DFT results

Within r2SCAN, Mg4Rh7Ge6 (space group No. 229) is found to have a unit-cell volume of 526.0 Å³ and a number of atoms in the cell of 34. LiBeSb (space group P4/nmm) was studied in r2SCAN, where its unit-cell volume equals 108.6 Å³ and its number of atoms in the cell equals 6. Within r2SCAN, Ti2Sb2TeSe (space group No. 44) is found to have a unit-cell volume (12 atoms) of 268.1 Å³. Cs2VF4 (space group I4/mmm) was studied in r2SCAN, where its unit-cell volume (Z = 2) equals 267.1 Å³. Within PBEsol, Ba2Pd3O5 (space group Cmmm) is found to have a unit-cell volume (Z = 2) of 311.7 Å³. Within r²SCAN+rVV10, CaPb2I6 (space group C2/m) is found to have a unit-cell volume of 753.1 Å³ and a number of atoms in the cell of 18. Au4Zn3 (space group No. 139) was studied in HSE06, where its unit-cell volume equals 229.4 Å³, its number of atoms in the cell equals 14 and its volume per atom equals 16.38 Å³. Within HSE06, U2Hf (space group P6/mmm) is found to have a unit-cell volume (Z = 1) of 61.10 Å³. NbVO4F2 (space group No. 1) was studied in r²SCAN+rVV10, where its unit-cell volume (Z = 9) equals 893.5 Å³. Li6NIBr2 (space group No. 12) was studied in r2SCAN, where its unit-cell volume (Z = 2) equals 398.8 Å³ and its volume per atom equals 19.94 Å³. Within PBEsol, RbZr3C2O2 (space group No. 166) is found to have a unit-cell volume (hexagonal axes, Z = 3) of 332.4 Å³. Gd2HgS4 (space group No. 227) was studied in r2SCAN, where its unit-cell volume equals 1468 Å³ and its number of formula units Z equals 8. Within OFR2, Mg3BN3 (space group P4/mmm) is found to have a unit-cell volume of 73.94 Å³, a number of formula units Z of 1 and a volume per atom of 10.56 Å³. Within r2SCAN, MgFePd14 (space group No. 123) is found to have a unit-cell volume (Z = 1) of 237.4 Å³. hexagonal La2O3 (space group P-3m1) was studied in r2SCAN, where its unit-cell volume equals 81.90 Å³ and its number of atoms in the cell equals 5. Rh3Sn2 (space group No. 187) was studied in r2SCAN, where its unit-cell volume (Z = 1) equals 89.30 Å³ and its volume per atom equals 17.86 Å³. Within PET-OMat-S (machine-learned potential), Ni2PAsS2 (space group No. 4) is found to have a unit-cell volume of 178.1 Å³ and a number of formula units Z of 2. Within PBEsol, KNaF2 (space group No. 227) is found to have a unit-cell volume (64 atoms) of 985.0 Å³. Fe3Co2Ni (space group No. 10) was studied in PBEsol, where its unit-cell volume (Z = 1) equals 65.73 Å³. HfSe2 (hafnium(IV) selenide) (space group No. 61) was studied in PBEsol, where its unit-cell volume (Z = 8) equals 524.4 Å³ and its volume per atom equals 21.85 Å³. Within r2SCAN, Mg2SiO4 (space group Pnma) is found to have a unit-cell volume (Z = 4) of 256.8 Å³ and a volume per atom of 9.170 Å³. Within r2SCAN, Sc2WO6 (space group No. 136) is found to have a unit-cell volume of 211.0 Å³ and a number of atoms in the cell of 18. Within LDA, Sn4S2SeTe (space group No. 6) is found to have a unit-cell volume (8 atoms) of 208.5 Å³. ZrTi2AlB (space group No. 123) was studied in HSEsol, where its unit-cell volume (Z = 1) equals 81.76 Å³ and its volume per atom equals 16.35 Å³.